Calculated properties

Crystal; Symmetry; Method; Result
double perovskite Ba2NiWO6; -; r2SCAN+U; "average linear thermal expansion coefficient at 300 K 10.3 ppm/K; average linear CTE (300–1000 K) 11.5 ppm/K; mean linear CTE at 300 K (full QHA) 11.0 ppm/K; Gruneisen constant at 300 K 1.74; isochoric temperature derivative of pressure at 300 K 4.4 MPa/K; zero-point volume expansion 0.68 % of volume"
defect chalcopyrite MnGa2Se4; -; r2SCAN; "average linear thermal expansion coefficient at 300 K 8.3 ppm/K; average linear CTE (300–1000 K) 8.8 ppm/K; mean linear CTE at 300 K (full QHA) 8.6 ppm/K; Gruneisen constant at 300 K 0.62; isochoric temperature derivative of pressure at 300 K 0.96 MPa/K; zero-point volume expansion 0.37 % of volume"
Ti2ZnN MAX phase; -; r2SCAN; "average linear thermal expansion coefficient at 300 K 8.2 ppm/K; average linear CTE (300–1000 K) 9.3 ppm/K; mean linear CTE at 300 K (full QHA) 8.5 ppm/K; Gruneisen constant at 300 K 1.39; isochoric temperature derivative of pressure at 300 K 3.7 MPa/K; zero-point volume expansion 0.58 % of volume"
tetragonal Mn5B3; I4/mcm; r2SCAN; "average linear thermal expansion coefficient at 300 K 10.1 ppm/K; average linear CTE (300–1000 K) 12.1 ppm/K; mean linear CTE at 300 K (full QHA) 10.6 ppm/K; thermal expansivity due to electrons 0.2 ppm/K; Gruneisen constant at 300 K 1.55; isochoric temperature derivative of pressure at 300 K 5.4 MPa/K"